{"formula": "orthorhombic GdPd₂Ge", "sg": "Pnma", "xc": "DFT (r2SCAN)", "Pd NQCC (absolute value) [MHz]": 95.9, "highest ν_NQR(Pd) [MHz]": 27.1, "main component Vzz of the EFG tensor at Ge [×10²¹ V/m²]": 4.93, "η of the EFG at Ge": 0.84, "Ge NQCC (absolute value) [MHz]": 23.3, "highest ν_NQR(Ge) [MHz]": 3.66}
{"formula": "rhombohedral Cr₂Ta₂O₁₁", "sg": "R3̄m", "xc": "r2SCAN+rVV10", "Ta NQCC (absolute value) [MHz]": 279, "highest ν_NQR(Ta) [MHz]": 59.8}